DFT results

When antisite calcium on the germanium sublattice (CaGe) in CaGeSiO$_5$ (C2/c, monoclinic) (in the growth that favours it most) is calculated with r2SCAN with HSE06 band edges, the defect formation enthalpy with the Fermi energy at midgap is 3.13 eV. When Bi on Sn's site in Bi12SnO20 (I23) (in the growth that favours it most) is calculated with r2SCAN with HSE06 band edges, the defect formation enthalpy with the Fermi energy at midgap is 0.29 eV. We ran r2SCAN+rVV10 with HSE06 band edges on hydrogen at an interstitial site ($\mathrm{H_{i}}$) in W$_3$Se$_4$S$_2$ (P$\bar{6}$m2, hexagonal) (in the growth that favours it most) (remark: further charges may be stable; The perfect crystal gains by a distortion that a defect or a carrier set off in another calculation, so it is probably unstable at 0 K, and these numbers are for the undistorted form) and found that its defect formation enthalpy with the Fermi energy at midgap is 2.09 eV. When substitutional fluorine on the tellurium site (FTe) in Sc$_2$TeSe$_2$ (Immm, orthorhombic) (in the growth that favours it most) is calculated with r2SCAN+rVV10 with HSE06 band edges, the defect formation enthalpy with the Fermi energy at midgap is 1.05 eV. We ran r2SCAN with HSE06 band edges on a nitrogen monovacancy (VN) in AlGa$_2$N$_3$ (Imm2, orthorhombic) (site 4d at 0 0.16 0.76, in the growth that favours it most) and found that its defect formation enthalpy with the Fermi energy at midgap is 1.81 eV. We ran r2SCAN+rVV10 with HSE06 band edges on Al on Cu's site in Cu2Al2Te3S (C2) (in the growth that favours it most) (remark: further charges may be stable) and found that its defect formation enthalpy with the Fermi energy at midgap is 2.35 eV. We ran r2SCAN+rVV10 with HSE06 band edges on V_Sb in SbSiTe₃ (No. 148) (in the growth environment that most promotes this defect) (remark: From another starting structure this defect rearranged the whole cell, so a lower form exists, its energies are upper limits, and its levels may be wrong) and found that its defect formation enthalpy with the Fermi energy at midgap is -0.26 eV. When a zinc monovacancy (VZn) in Zn$_7$MgO$_8$ (Cm, monoclinic) (site 2a at 0.09 0 0.67, in the growth that favours it most) is calculated with r2SCAN with HSE06 band edges, the defect formation enthalpy with the Fermi energy at midgap is 3.95 eV. When an antimony monovacancy (VSb) in Ga$_4$GeSb$_2$Te (I$\bar{4}$2m, tetragonal) (in the growth that favours it most) is calculated with r2SCAN+rVV10 with HSE06 band edges (remark: further charges may be stable), the defect formation enthalpy with the Fermi energy at midgap is 2.38 eV. We ran r2SCAN+rVV10 with HSE06 band edges on hydrogen at an interstitial site ($\mathrm{H_{i}}$) in MoW$_2$Se$_2$S$_4$ (P$\bar{6}$m2, hexagonal) (in the growth that favours it most) and found that its defect formation enthalpy with the Fermi energy at midgap is 1.46 eV. We ran r2SCAN with HSE06 band edges on substitutional strontium on the silver site (SrAg) in chalcopyrite GaAgSe$_2$ (I$\bar{4}$2d, tetragonal) (in the growth that favours it most) (remark: further charges may be stable) and found that its defect formation enthalpy with the Fermi energy at midgap is 1.16 eV. When a magnesium self-interstitial ($\mathrm{Mg_{i}}$) in karrooite (Ti$_2$MgO$_5$) (in the growth that favours it most) is calculated with r2SCAN with HSE06 band edges (remark: further charges may be stable), the defect formation enthalpy with the Fermi energy at midgap is -1.69 eV. When hydrogen at an interstitial site ($\mathrm{H_{i}}$) in SiC$_2$N$_4$ (Pn$\bar{3}$m, cubic) (in the growth that favours it most) is calculated with r2SCAN with HSE06 band edges (remark: The perfect crystal gains by a distortion that a defect or a carrier set off in another calculation, so it is probably unstable at 0 K, and these numbers are for the undistorted form), the defect formation enthalpy with the Fermi energy at midgap is 1.75 eV. We ran r2SCAN with HSE06 band edges on hydrogen at an interstitial site ($\mathrm{H_{i}}$) in Sc$_2$Se$_3$O$_{10}$ (P2$_1$/c, monoclinic) (in equilibrium with the phases into which the crystal would decompose) and found that its defect formation enthalpy with the Fermi energy at midgap is 1.24 eV. When substitutional silicon on the gallium site (SiGa) in Ga$_2$MgGeN$_4$ (I$\bar{4}$2m, tetragonal) (in the growth that favours it most) is calculated with r2SCAN with HSE06 band edges, the defect formation enthalpy with the Fermi energy at midgap is 0.45 eV. We ran r2SCAN with HSE06 band edges on F on O's site in LiHo3Ge2O8F2 (C2/c) (site 8f at 0.23 0.41 0.67, in the growth that favours it most) and found that its defect formation enthalpy with the Fermi energy at midgap is 0.62 eV. When substitutional nitrogen on the tellurium site (NTe) in GeSb$_2$Te$_4$ (R3m, rhombohedral) (site 3a at 0 0 0.11, in the growth that favours it most) is calculated with r2SCAN+rVV10 with HSE06 band edges, the defect formation enthalpy with the Fermi energy at midgap is 2.27 eV. We ran r2SCAN+rVV10 with HSE06 band edges on antisite aluminum on the tin sublattice (AlSn) in SnAl$_4$Se$_7$ (Pc, monoclinic) (in the growth that favours it most) and found that its defect formation enthalpy with the Fermi energy at midgap is 1.47 eV. When Al on B's site in Al7BN8 (Cm) (in the growth that favours it most) is calculated with r2SCAN with HSE06 band edges (remark: further charges may be stable; Its formation energy is below zero at every Fermi level, so either the crystal takes up this defect in bulk, or a competing phase that would limit it isn't listed), the defect formation enthalpy with the Fermi energy at midgap is -2.35 eV. We ran r2SCAN with HSE06 band edges on O vacancy in V2WO8 (Cm) (site 2a at 0.0 0 0.62, in the growth that favours it most) (remark: further charges may be stable) and found that its defect formation enthalpy with the Fermi energy at midgap is -1.94 eV. We ran r2SCAN with HSE06 band edges on an oxygen monovacancy (VO) in quartz-type GaPO$_4$ (site 6c at 0.09 0.68 0.27, in the growth that favours it most) (remark: further charges may be stable) and found that its defect formation enthalpy with the Fermi energy at midgap is 0.94 eV. When Sm on Zn's site in Mg4ZnO5 (C2/m) (in the growth that favours it most) is calculated with r2SCAN with HSE06 band edges (remark: further charges may be stable), the defect formation enthalpy with the Fermi energy at midgap is 1.86 eV. We ran r2SCAN+rVV10 with HSE06 band edges on F on O's site in SbOF3 (P-1) (site 2i at 0.03 0.77 0.68, in equilibrium with the phases into which the crystal would decompose) and found that its defect formation enthalpy with the Fermi energy at midgap is 0.30 eV. We ran r2SCAN with HSE06 band edges on antisite nitrogen on the tungsten sublattice (NW) in WZnN$_2$ (P6$_3$/mmc, hexagonal) (in equilibrium with the phases into which the crystal would decompose) and found that its defect formation enthalpy with the Fermi energy at midgap is 7.03 eV.